Simulation summary

Ni3 Rh1 Zr4 (Pmm2) / r2SCAN / L* value 78 / color coordinate a* 0.00 / b* coordinate in CIELAB colour space 4 / CIELAB chroma C* 4
pyrite-type SiAs2 (Pa-3) / r2SCAN / L* value 76 / color coordinate a* 1 / b* coordinate in CIELAB colour space -4 / CIELAB chroma C* 4
YTiC2 (P63/mmc) / r2SCAN / L* value 62 / color coordinate a* 4 / b* coordinate in CIELAB colour space 5 / CIELAB chroma C* 7
SrPdSi (P213) / r2SCAN / L* value 77 / color coordinate a* -2 / b* coordinate in CIELAB colour space -1 / CIELAB chroma C* 2
Ag1 Au6 Sr2 Zn1 (C2/m) / r2SCAN / L* value 83 / color coordinate a* -4 / b* coordinate in CIELAB colour space 6 / CIELAB chroma C* 7
BaCa2Ag3 (P4/mmm) / r2SCAN / L* value 76 / color coordinate a* 0.00 / b* coordinate in CIELAB colour space -7 / CIELAB chroma C* 7
Pt2 Y1 (Fd-3m) / r2SCAN / L* value 84 / color coordinate a* -4 / b* coordinate in CIELAB colour space 1 / CIELAB chroma C* 5
Al2 Cu3 Pt3 (Pmmm) / r2SCAN / L* value 81 / color coordinate a* 2 / b* coordinate in CIELAB colour space 4 / CIELAB chroma C* 5
NdAg2In (Fm-3m) / r2SCAN / L* value 79 / color coordinate a* -2 / b* coordinate in CIELAB colour space 9 / CIELAB chroma C* 9
Rh2AgZn9 (P4/mmm) / r2SCAN / L* value 81 / color coordinate a* 3 / b* coordinate in CIELAB colour space 11 / CIELAB chroma C* 12
CaPd7Bi2 (I4/mmm) / r2SCAN / L* value 81 / color coordinate a* -1 / b* coordinate in CIELAB colour space 5 / CIELAB chroma C* 6
C1 Rh1 Zr3 (Cmcm) / r2SCAN / L* value 78 / color coordinate a* -3 / b* coordinate in CIELAB colour space 9 / CIELAB chroma C* 9